* CrRu3V2 in Cmmm: r2SCAN meta-GGA worst-axis resistivity scaling figure of merit ρ0 × λ 13.0 ×10⁻¹⁶ Ω m², spin polarization of the current 13 %
* Bi2Ca3PtSn3 in P-62m: r2SCAN+rVV10 worst-axis resistivity scaling figure of merit ρ0 × λ 31.2 ×10⁻¹⁶ Ω m²
* RhTe6Ti3 in R-3: r2SCAN meta-GGA worst-axis resistivity scaling figure of merit ρ0 × λ 32.6 ×10⁻¹⁶ Ω m²
* Au2PSr in I-4m2: r2SCAN meta-GGA worst-axis resistivity scaling figure of merit ρ0 × λ 24.6 ×10⁻¹⁶ Ω m²
* CGe2W2Y2 in C2/m: r2SCAN meta-GGA worst-axis resistivity scaling figure of merit ρ0 × λ 34.7 ×10⁻¹⁶ Ω m²
* AlCa2Ir in R3m: r2SCAN+rVV10 worst-axis resistivity scaling figure of merit ρ0 × λ 19.1 ×10⁻¹⁶ Ω m²
* ScIr6Ga5 in Immm: r2SCAN meta-GGA worst-axis resistivity scaling figure of merit ρ0 × λ 31.4 ×10⁻¹⁶ Ω m²
* Cu2Ni in Pnma: r2SCAN meta-GGA worst-axis resistivity scaling figure of merit ρ0 × λ 13.0 ×10⁻¹⁶ Ω m²